Q: What does r²SCAN+rVV10 give for La2PbSe (I4_1/amd)?
A: The volume of the unit cell is 517.9 Å³, the number of atoms in the cell is 16 and the volume per atom is 32.37 Å³.

Task: estimate the MACE-MPA-0 (machine-learned potential) result for CoAgGe2 (Pmn2_1).
Answer: unit-cell volume (Z = 2) 134.0 Å³

Task: estimate the r²SCAN+U+rVV10 result for CrVF7 (P-1).
Answer: unit cell volume 631.8 Å³, number of atoms in the cell 54 and volume per atom 11.70 Å³

Q: What does r²SCAN+rVV10 give for Sc4MgIn3 (I4/mmm)?
A: The volume of the conventional unit cell is 353.9 Å³ and the number of atoms in the cell is 16.

Task: estimate the MACE-MPA-0 (machine-learned potential) result for HgZn4S2Te3 (R3m).
Answer: cell volume V (hexagonal axes, 30 atoms) 813.6 Å³

Q: What does DFT-r2SCAN give for Sc2TaAlC2 (P6_3/mmc)?
A: The unit cell volume (12 atoms) is 178.2 Å³ and the volume per atom is 14.85 Å³.

Q: What does DFT-r2SCAN give for Cs2SrH4 (I4/mmm)?
A: The volume of the conventional unit cell is 367.3 Å³ and the number of formula units Z is 2.

Q: What does DFT-r2SCAN give for NaTi3ReRu2AlBi (I-4m2)?
A: The unit cell volume is 655.2 Å³ and the number of atoms in the cell is 36.

Q: What does DFT-r2SCAN give for KRbLaYS4 (P2/m)?
A: The volume of the unit cell is 228.1 Å³ and the number of formula units Z is 1.

Task: estimate the PBEsol+D3 result for Na2TeI6 (R-3).
Answer: unit cell volume (hexagonal axes, 27 atoms) 967.3 Å³ and volume per atom 35.83 Å³

Q: What does PET-OMAD-S (machine-learned potential) give for In2Ga2BAs5 (R3m)?
A: The unit cell volume (hexagonal axes) is 690.8 Å³ and the number of atoms in the cell is 30.

Task: estimate the PET-OMat-S (machine-learned potential) result for TiNbMoZn (P4mm).
Answer: unit cell volume (Z = 1) 65.24 Å³